With rVV10, we obtain for W2ReS5Te (No. 8) a unit cell volume of 360.8 Å³ and a number of formula units Z of 2.

Calculations on In2SnS (No. 166) with DFT-PBEsol yield a conventional cell volume (hexagonal axes, Z = 3) of 295.4 Å³.

With DFT-PBEsol, we obtain for ordered In0.25Ga0.75As (No. 9) a volume of the conventional unit cell of 774.7 Å³ and a number of atoms in the cell of 32.

With DFT-PBEsol, we obtain for SrZrO3 (No. 127) a cell volume V (Z = 2) of 137.4 Å³ and a volume per atom of 13.74 Å³.

Calculations on Sr2Mn2O5 (No. 55) with r2SCAN+rVV10 yield a unit cell volume (18 atoms) of 221.4 Å³.

Calculations on InI2 (No. 52) with DFT-r2SCAN yield a unit cell volume of 1076 Å³ and a number of formula units Z of 8.

With r2SCAN+rVV10, we obtain for CaCu2Si2 (I4/mmm) a cell volume V (10 atoms) of 159.0 Å³ and a volume per atom of 15.90 Å³.

With DFT-PBE, we obtain for TlI-type AgCl (Cmcm) a volume of the conventional unit cell (Z = 4) of 170.8 Å³ and a volume per atom of 21.34 Å³.

Calculations on SrN3Cl (No. 11) with N12 yield a cell volume of 167.7 Å³, a number of atoms in the cell of 10 and a volume per atom of 16.77 Å³.

Calculations on ZrW3Fe8 (P3m1) with DFT-r2SCAN yield a cell volume V (Z = 1) of 160.7 Å³.

With PET-MAD-S 1.6 (machine-learned potential), we obtain for ordered Sn0.125Ge0.125Si0.75 (No. 160) a cell volume V (hexagonal axes, 24 atoms) of 530.2 Å³.

With DFT-r2SCAN, we obtain for PdCu15 (No. 187) a unit cell volume (16 atoms) of 187.5 Å³ and a volume per atom of 11.72 Å³.

With DFT-r2SCAN, we obtain for Th2NbVN6 (No. 146) a volume of the unit cell (hexagonal axes, 30 atoms) of 378.9 Å³.

With r2SCAN+D3(BJ), we obtain for In2S3 (Cm) a conventional cell volume (10 atoms) of 227.7 Å³.

With DFT-PBE, we obtain for W6Mo (No. 2) a unit-cell volume (7 atoms) of 113.0 Å³.

With PET-MAD-S 1.6 (machine-learned potential), we obtain for MgHfSi (P63/mmc) a unit cell volume of 105.2 Å³ and a number of formula units Z of 2.

With DFT-r2SCAN, we obtain for Ag2GaBO4 (No. 2) a volume of the unit cell of 181.8 Å³, a number of atoms in the cell of 16 and a volume per atom of 11.36 Å³.

With PET-MAD-S 1.6 (machine-learned potential), we obtain for Al6PAs5 (No. 6) a unit cell volume of 270.1 Å³, a number of atoms in the cell of 12 and a volume per atom of 22.51 Å³.

With DFT-HSE06, we obtain for Ag (Fm-3m) a unit cell volume (4 atoms) of 70.96 Å³.

With DFT-PBEsol, we obtain for CaLa2InN (No. 123) a unit cell volume of 125.7 Å³ and a number of atoms in the cell of 5.

Calculations on Ba2NpTiO6 (No. 225) with r2SCAN+U yield a unit-cell volume of 595.6 Å³, a number of atoms in the cell of 40 and a volume per atom of 14.89 Å³.

Calculations on Ca7AgNb8F48 (P-1) with DFT-r2SCAN yield a unit cell volume (Z = 1) of 1204 Å³.

Calculations on HfZr2MoN4 (P3m1) with DFT-r2SCAN yield a volume of the unit cell (8 atoms) of 91.17 Å³.

Calculations on TiCl4 (P2/c) with DFT (LDA) yield a conventional cell volume (10 atoms) of 223.1 Å³.